Simulation summary

tetragonal ordered Cd0.5Zn0.5Se [P-4m2] | MACE-MPA-0 (machine-learned potential) | cell volume 107.2 Å³ | number of atoms in the cell 4 | volume per atom 26.81 Å³
cubic CoIrMnSn [F-43m] | PET-OMat-S (machine-learned potential) | volume of the conventional unit cell (16 atoms) 237.7 Å³
tetragonal Ca2O6TiZr [P4/mmm] | rigid-ion Morse (force field) | unit cell volume 127.2 Å³ | number of atoms in the cell 10
orthorhombic Ge3SiW2 [Amm2] | HISS+SOC | unit-cell volume 172.0 Å³ | number of formula units Z 2 | volume per atom 14.33 Å³
Sr2SnTiO6 [Pmm2] | PBEsol (remark: doubtful) | volume of the unit cell 126.5 Å³ | number of atoms in the cell 10
monoclinic AsCs2IRb2 [Cm] | r2SCAN | cell volume V (12 atoms) 673.7 Å³
monoclinic S6SnTaZr [Cm] | r²SCAN+rVV10 | volume of the unit cell (18 atoms) 396.9 Å³ | volume per atom 22.05 Å³
monoclinic C2GeSiSn4 [Pm] | r2SCAN | cell volume V (8 atoms) 180.0 Å³
tetragonal Fe3Ir3Mn2Pb2Ti8 [I4/mmm] | r2SCAN | unit cell volume (36 atoms) 592.9 Å³
monoclinic CLi2O3 [C2/m] | r2SCAN | unit cell volume 213.4 Å³ | number of atoms in the cell 24 | volume per atom 8.891 Å³
K3AgO2 [R-3c] | r²SCAN+rVV10 | volume of the unit cell (hexagonal axes) 761.8 Å³ | number of atoms in the cell 36
rhombohedral BInP2 [R3m] | PBE | unit cell volume (hexagonal axes, 12 atoms) 222.3 Å³
MoH2S2 [P-6m2] | r²SCAN+rVV10 | cell volume V 77.40 Å³ | number of formula units Z 1
monoclinic Cr2CuO7 [P21] | r²SCAN+U | unit cell volume 268.8 Å³ | number of atoms in the cell 20 | volume per atom 13.44 Å³
rhombohedral K4La3S8Sc [R-3m] | r²SCAN+rVV10 | cell volume V (hexagonal axes) 1308 Å³ | number of atoms in the cell 48
MgAuSb [P63/mmc] | PBE | conventional cell volume 131.0 Å³ | number of atoms in the cell 6 | volume per atom 21.83 Å³
trigonal Mo2N [P-31m] | PET-OMat-S (machine-learned potential) | unit cell volume (Z = 3) 110.8 Å³ | volume per atom 12.31 Å³
tetragonal Ga2NP [P-4m2] | PBEsol | volume of the unit cell (Z = 2) 125.8 Å³
monoclinic C2GeSi2Sn [Cm] | PBEsol | volume of the conventional unit cell 180.5 Å³ | number of atoms in the cell 12
triclinic Hf3O12SnZn4 [P-1] | r2SCAN | conventional cell volume 223.5 Å³ | number of formula units Z 1 | volume per atom 11.18 Å³
CaPd5Zn2 [I4/mmm] | r2SCAN | unit cell volume 249.1 Å³ | number of formula units Z 2 | volume per atom 15.57 Å³
monoclinic S4Sc6Te [C2/m] | HISS | volume of the conventional unit cell (22 atoms) 431.9 Å³
orthorhombic Nb2O6Pb [Pmma] | PBEsol | cell volume V (Z = 2) 256.0 Å³
Sr3In2P4 [Pnnm] | HSE06 | unit-cell volume (Z = 2) 485.8 Å³
rock-salt ClTl [Fm-3m] | PET-OMat-S (machine-learned potential) | conventional cell volume 277.6 Å³ | number of formula units Z 4
monoclinic Br2Hg3Se2 [C2/m] | LDA | conventional cell volume (Z = 8) 1521 Å³
NiAs-type AlP [P63/mmc] | GFN1-xTB (tight binding) | unit cell volume (4 atoms) 70.25 Å³
hexagonal N3Ta2V [P-6m2] | PBEsol | volume of the conventional unit cell (Z = 2) 119.1 Å³
hexagonal AgCu5 [P-62m] | BLYP | volume of the unit cell (Z = 1) 80.98 Å³ | volume per atom 13.50 Å³
orthorhombic LiMgO4V [Cmcm] | PET-OMAD-S (machine-learned potential) | unit cell volume (28 atoms) 299.4 Å³
triclinic C16H11F3O [P-1] | r²SCAN+rVV10 | cell volume 594.0 Å³ | number of atoms in the cell 62
tetragonal Be2N2Sr [I4/mcm] | LAK | unit cell volume (20 atoms) 241.4 Å³